Crystal	Symmetry	Theory	Anisotropic Migdal–Eliashberg critical temperature Tc calculated with r²SCAN [K]
MgMo2N3	P63/mmc	anisotropic Eliashberg theory in r²SCAN	6.6
intermetallic Ho2RuZn3	R-3m, no. 166	anisotropic Eliashberg theory in r²SCAN	0.6